## CaMo2O4 (Fd-3m)
r²SCAN+U results
total moment μ_tot: 0.00 μB per formula unit

## Al4Fe3Sn6 (P63/mmc)
DFT-PBE results
total moment μ_tot: 0.00 μB per formula unit

## I8K3Mn2 (R-3m)
r²SCAN+U+rVV10 results
total moment μ_tot: 9.00 μB per formula unit

## high-temperature monoclinic BiO4P
r²SCAN+rVV10 results
total moment μ_tot: 0.00 μB per formula unit

## Fe2MnNZn (P4/mmm)
r²SCAN+rVV10 results
remark: another spin order may be lower
total moment μ_tot: 8.09 μB per formula unit

## H2KN (P21/m)
DFT (r2SCAN) results
total moment μ_tot: 0.00 μB per formula unit

## AlCr4 (R-3m)
DFT (r2SCAN) results
total moment μ_tot: 0.00 μB per formula unit

## CrMoPt8V2 (Fmmm)
GAM results
remark: not the ground state; doubtful
total moment μ_tot: 1.67 μB per formula unit

## CoPd2 (Immm)
DFT (r2SCAN) results
total moment μ_tot: 2.74 μB per formula unit

## CoCu10PdPt2 (Pm)
DFT (LDA) results
remark: another spin order may be lower
total moment μ_tot: 1.59 μB per formula unit

## ErKS2 (R-3m)
DFT (r2SCAN) results
remark: not the ground state
total moment μ_tot: 3.0 μB per formula unit

## BaF2·H2O (Imm2)
r²SCAN+rVV10 results
total moment μ_tot: 0.00 μB per formula unit

## Fe2Al (I41/amd)
GAM results
total moment μ_tot: 4.91 μB per formula unit

## Li2CdVF7 (Imma)
DFT (r2SCAN) results
remark: another spin order may be lower
total moment μ_tot: 2.00 μB per formula unit

## Mg2O8Ru3 (C2/m)
DFT-PBEsol results
remark: doubtful; other calculations of this phase find no net moment
total moment μ_tot: 2.20 μB per formula unit

## La8Li3Mn2O24Sb3 (P-1)
r²SCAN+U results
remark: the magnetic order is undecided
total moment μ_tot: 2.0 μB per formula unit

## CaO6SrTi2 (Pmc21)
r²SCAN+rVV10 results
total moment μ_tot: 0.00 μB per formula unit

## Bi2KO6Sr (Pmn21)
DFT (r2SCAN) results
total moment μ_tot: 0.00 μB per formula unit

## Ir3Ni (R-3m)
DFT (LDA) results
total moment μ_tot: 0.00 μB per formula unit

## CuAu-ordered AlAs2Ga
r²SCANh results
total moment μ_tot: 0.00 μB per formula unit

## AlGeZr6 (P42)
DFT (r2SCAN) results
remark: the magnetic order is undecided
total moment μ_tot: 0.00 μB per formula unit

## N6Ti4Y (C2/m)
DFT (r2SCAN) results
total moment μ_tot: 0.00 μB per formula unit

## Ag2Fe5NiPt2 (Pmm2)
DFT-PBEsol results
remark: another spin order may be lower
total moment μ_tot: 15.30 μB per formula unit

## Cr2PtAu5 (I4/mmm)
rVV10 results
remark: another spin order may be lower
total moment μ_tot: 8.82 μB per formula unit

## FeH6Mn2 (Fm-3m)
DFT (r2SCAN) results
total moment μ_tot: 0.00 μB per formula unit

## AgCu15Ga16S16Te16 (P1)
r²SCANh results
total moment μ_tot: 0.00 μB per formula unit

## F4KNaNi (I4mm)
PW91 results
total moment μ_tot: 0.00 μB per formula unit

## HfIn2PdRu2 (P4/mmm)
DFT (r2SCAN) results
total moment μ_tot: 0.00 μB per formula unit

## Ta2CCl2 (R-3m)
r²SCAN+rVV10 results
total moment μ_tot: 0.00 μB per formula unit

## InO4Os (P21/c)
hybrid DFT (HSE06) results
remark: other calculations of this phase find no net moment
total moment μ_tot: 2.99 μB per formula unit

## RuSSb (P21/c)
DFT (r2SCAN) results
total moment μ_tot: 0.00 μB per formula unit

## Ba2CoWO6 (Fm-3m)
DFT-PBE results
remark: in its own antiferromagnetic order
total moment μ_tot: 0.00 μB per formula unit